compound; space group; case; method; remark; result
L12 NbRh₃; -; (110) in-plane biaxial strain of +3%, no out-of-plane cell relaxation; PET-OMat-S (machine-learned potential); -; wavenumber of the lowest-lying optical phonon at the Brillouin zone centre (negative if imaginary) 94.34 cm⁻¹
Sr3As2; Pnma; -; DFT-r2SCAN; -; computed electronic band gap 0.83 eV
monoclinic Bi₂Se₂Te; Cm; -; DFT (LDA); -; ΔH_mix relative to Bi₂Te₃ (R3m) and Bi₂Se₃ (R3m) -4.259 meV/atom
monoclinic ordered InGa₀.₅Al₀.₅Sb₀.₅As₂.₅; Cm; -; DFT-PBEsol; -; wavenumber of the lowest-lying optical phonon at the Brillouin zone centre (negative if imaginary) 40.75 cm⁻¹
tetragonal ordered BaAu₂Sn₁.₅Ge₀.₅; P4̄m2; -; DFT-r2SCAN; -; "unsigned quadrupole coupling constant (QCC) of Ge 38.9 MHz; highest Ge NQR frequency 6.48 MHz"
monoclinic MnO₈Ta₂Zn₂; C2/c; -; r2SCAN+U; without LO-TO splitting; highest phonon wavenumber at q = 0 (without LO–TO splitting) 849 cm⁻¹
triclinic C₁₆H₂₄Br₂N₄O₂S₂; P1̄; -; r2SCAN+rVV10; -; nearest-neighbour H–Br distance 2.27 angstrom
orthorhombic Ag₂PtSr₂; Cmcm; -; DFT-r2SCAN; -; heat of formation -0.49 eV per atom
orthorhombic AlAs₂B₃P₂; Cmm2; fixed AlB₃P₂Sb₂ cell; DFT-HSE06; -; computed electronic band gap 1.36 eV
triclinic AgCu₃; P1̄; -; DFT-r2SCAN; -; "copper 3d occupation number per atom 9.8; copper 3d band centre (filled states only, Fermi level at zero) -2.82 eV; silver 4d occupation number per atom 9.8; silver 4d band centre (filled states only, Fermi level at zero) -5.33 eV"
monoclinic Ga₂GeMn₂; C2/m; -; DFT-r2SCAN; -; heat of formation -0.09 eV per atom
monoclinic S₂Sb; C2/m; -; HSE06 + SOC; -; "intrinsic Seebeck coefficient along the direction of highest electrical conductivity at 900 K -502 μV/K; undoped Seebeck coefficient along the second-best conducting direction at 900 K -66 μV/K; thermopower S at 900 K (undoped, direction of third-highest electrical conductivity) -50 μV/K"
monoclinic CoNb₆Ru₅; C2/m; -; DFT-r2SCAN; -; "plasma frequency ω_p 3.51 eV; square root of the mean-square Fermi velocity 2.91 ×10⁵ m/s; ρλ 13.2 ×10⁻¹⁶ Ω m²; smallest intraband plasma frequency 2.92 eV; maximum plasma frequency 3.89 eV; electrical resistivity times electron mean free path (ρ·λ) for transport along the best axis 10.9 ×10⁻¹⁶ Ω m²"
rock-salt LaP; Fm-3m; holes; r2SCAN + SOC; The undoped crystal's own electrons and holes change the coefficient by 10 μV/K or more up to 10¹⁹ per cm³ at 300 K, up to 10²⁰ at 600 K and up to 10²⁰ at 900 K, and the second set's often at heavier doping and lower temperature too. Those values, of which some even have their sign reversed, hang on the gap, and on giving electrons and holes the same relaxation time. r2SCAN usually makes a gap too narrow. HSE06 gives these bands a gap of 0.07 eV; "thermopower at 900 K for a doping level of 1e+18 cm⁻³ -33 μV/K; thermopower at 900 K for a doping level of 1e+19 cm⁻³ -18 μV/K; thermopower at 900 K for a doping level of 1e+20 cm⁻³ 123 μV/K; thermopower at 900 K for a doping level of 1e+21 cm⁻³ 161 μV/K"
In3GaAs2Sb2; Cm; -; HISS+SOC; doubtful: the gap is so narrow that the bands may be inverted; hole conductivity effective mass (directional harmonic mean) 0.061 m_0
trigonal F₆LiPbTl; P312; -; DFT-r2SCAN; -; "average partial charge on lithium by Bader partitioning 0.92 e; average partial charge on thallium by Bader partitioning 1.92 e; average partial charge on lead by Bader partitioning 1.66 e; average partial charge on fluorine by Bader partitioning -0.75 e"
R3̄m RbLuO₂ (0001) on Pnna BiNbO₄ (010); -; -; r2SCAN+rVV10 with HSE06 band edges; -; "valence-band offset (film minus the substrate) 0.488 eV; conduction-band offset (film minus the substrate) 1.52 eV"
tetragonal Al₂GaZr; I4/mmm; at a pressure of 10 GPa; DFT (LDA); -; wavenumber of the lowest-lying optical phonon at the Brillouin zone centre (negative if imaginary) 78.16 cm⁻¹
tetragonal F₈Li₂NbSr; I4̄; -; r2SCAN shifted to the HSE06 gap; -; "ordinary-ray index of refraction at a wavelength of 589 nm 1.52; n (E ∥ c, λ = 589 nm) 1.54"
monoclinic ordered Sr₁.₅Ca₀.₅LaTe₃; C2/m; -; DFT-HSE06; -; computed electronic band gap 0.00 eV
rhombohedral Ag₆F₁₂Ni; R3̄; -; r2SCAN+U; -; "Fermi-level DOS projected onto Ag 4d orbitals (per eV per Ag atom) 0.73; Fermi-level DOS projected onto Ni 3d orbitals (per eV per Ni atom) 0.11; Fermi-level DOS projected onto F 2p orbitals (per eV per F atom) 0.18"
NbS₈Sn₃; -; point defect Nb(Sn)⁰ (site 1 of 2) in a sheet, supercell of 36 atoms; DFT-PBEsol; -; D(E) averaged from about 0.4 eV below to about 0.4 eV above E_F 0.209 states/eV per atom
rhombohedral AlSiTe; R3̄m; -; DFT-r2SCAN; -; "shear modulus 17 GPa; elastic modulus (E) 41 GPa"
tetragonal BrCs₂I₅Mo; I4mm; -; r2SCAN+U+rVV10; -; "bromine 4p occupation number per atom 5.5; bromine 4p band centre (filled states only, Fermi level at zero) -1.78 eV"